Crystal	Space group	Case	Method	Remark	Result	measured
SnAl₂Ag₈	No. 12	-	DFT (r2SCAN)	-	aluminum electric field gradient (Vzz) -0.54 ×10²¹ V/m²; asymmetry parameter η of the Al EFG tensor 0.18; magnitude of e²qQ/h at the Al site 1.91 MHz; highest ν_NQR(Al) 0.570 MHz	-
antiperovskite manganese nickel nitride	-	(111) facet, outermost layer a half layer of N, subsurface Mn₃Ni	DFT (r2SCAN)	-	direction-averaged surface stress (tensile positive) 1.0 N/m	-
Li₂TiO₃ (lithium metatitanate)	No. 15	-	DFT-PBEsol	-	formation energy from the elements -2.74 eV per atom	Li2TiO3 (A): formation enthalpy = -1670.7 kJ/mol (298 K)
CuAgO₂	No. 12	-	RPA@r2SCAN	doubtful: it includes the strain energy of another functional's geometry	energy difference ΔE with respect to the Pmmm phase -23.25 meV/atom	-
MnZn₃O₄	No. 121	-	r2SCAN+U shifted to the HSE06 gap	-	static index of refraction (electronic only) 2.00; optical permittivity ε_opt 4.00; refractive index at 589 nm 2.15; Δn(λ → ∞) 0.008; birefringence value (Δn) at λ = 589 nm 0.075; photon energy hν at the 1 per micron onset of direct absorption 1.80 eV	-
LaMgSiPS6	R3	-	an estimate of Ce³⁺'s light (r2SCAN+U ΔSCF and a learned potential's force constants, scaled to measurement)	-	predicted energy of the 5d–4f luminescence of Ce³⁺ 2.29 eV	-
KTlSiTe2S	C2/m	-	r2SCAN+rVV10	-	average electron effective mass 0.96 m_0	-
TiZnSr₂S₅	No. 36	V_S, 4a site at x = 0, y = 0.28, z = 0.04, growth conditions giving the lowest defect formation energy	r2SCAN with HSE06 band edges	further charges may be stable; By its imaginary polar vibration the perfect crystal would distort at 0 K, and these numbers are for the undistorted form	defect formation energy at mid-gap 0.08 eV	-
Si3C	Pmn21	-0.5% biaxial strain in the (100) plane	hybrid DFT (HSE06)	-	theoretical E_gap 0.00 eV	-
Al₂Sr₃SbO₉	No. 164	Mössbauer signal from 121Sb nuclei	DFT (r2SCAN)	-	antimony isomer shift referenced to InSb 9.22 mm/s; quadrupolar coupling constant at the Sb nucleus 0.27 mm/s; antimony electric field gradient (Vzz) -0.62 ×10²¹ V/m²; asymmetry parameter η of the Sb EFG tensor 0.00	-
PtNi₂MnN	No. 123	-	DFT (r2SCAN)	-	absolute value of the spin moment μS at the Mn site (SOC included) 3.21 μB; total spin mag. moment incl. SO coupling 0.16 μB per formula unit	-
HgBa₂Te₃	No. 62	temperature: 900, bands: hse06, carriers: holes, doping: 19	r2SCAN's bands fitted to HSE06's (with spin-orbit coupling)	-	input bandgap (HSE06+SOC) 1.27 eV	-
Zn₄CuNi₅	No. 123	-	DFT (r2SCAN)	-	CIELAB lightness 81; color coordinate a* -2; CIE 1976 b* coordinate 13; C* value in CIELAB color space 13	-
Hf3ZrO8	I-42m	holes	HSE06 with spin–orbit coupling	-	peak relaxation-time-normalized power factor at room temperature 52 ×10¹⁰ W/(m K² s); peak relaxation-time-normalized power factor at 600 K 87 ×10¹⁰ W/(m K² s); peak relaxation-time-normalized power factor at 900 K 100 ×10¹⁰ W/(m K² s)	-
CoFeLa₂	No. 160	-	r2SCAN+rVV10	-	modulus of rigidity (G) 5.7 GPa; Young's modulus E 16.3 GPa; Poisson ratio (ν) 0.42; crystal density 6.29 g cm⁻³; bulk modulus (K) 32.4 GPa; universal anisotropic index 23	-
FeAsO₄ (ferric arsenate)	No. 88	at 6 GPa	HSE12	-	theoretical E_gap 3.99 eV	-
Pb3MgBr8	R-3m	-	r2SCAN+rVV10	-	m* of holes parallel to the (001) plane 2.1 m_0; hole effective mass along the c axis 2.3 m_0	-
PaIn₂MnO₆	No. 146	-	r2SCAN+U	-	occupation n_6d per Pa atom 1.5; centroid of the occupied Pa 6d PDOS (EF = 0) -6.53 eV; occupation n_5f per Pa atom 1.7; centroid of the occupied Pa 5f PDOS (EF = 0) -2.79 eV; occupation n_2p per O atom 4.9; centroid of the occupied O 2p PDOS (EF = 0) -5.42 eV	-
Ga₃AuPt₄La₂	No. 115	-	DFT (r2SCAN)	-	theoretical E_gap 0.00 eV	-
DyZn5Al3	I4/mmm	-	DFT (r2SCAN)	-	unscreened free-electron (Drude) plasma energy 3.41 eV; lowest unscreened intraband plasma energy over electric-field directions 3.16 eV; lowest plasmon excitation energy 14.02 eV; plasmonic FOM (−Re ε/Im ε) at 633 nm 0.36; solar absorptance αs (opaque) 30 %; visible transmittance T_vis at a film thickness of 10 nm 12 %	-
Sc4PdAgGa2	R-3m	-	DFT (r2SCAN)	-	theoretical E_gap 0.00 eV	-
CuRh₂Mg₆	No. 164	-	DFT (r2SCAN)	-	unscreened free-electron (Drude) plasma energy 5.45 eV; lowest unscreened intraband plasma energy over electric-field directions 5.11 eV; lowest plasmon excitation energy 12.84 eV; plasmonic FOM (−Re ε/Im ε) at 633 nm 0.31; solar absorptance αs (opaque) 33 %; visible transmittance T_vis at a film thickness of 10 nm 32 %	-
Mg3Ni7B2	R-3m	-	DFT (r2SCAN)	-	unscreened free-electron (Drude) plasma energy 3.22 eV; lowest unscreened intraband plasma energy over electric-field directions 2.99 eV; lowest plasmon excitation energy 15.43 eV; plasmonic FOM (−Re ε/Im ε) at 633 nm 0.57; solar absorptance αs (opaque) 36 %; visible transmittance T_vis at a film thickness of 10 nm 30 %	-
AuSr₂N	No. 166	-	DFT (r2SCAN)	-	theoretical E_gap 0.78 eV	-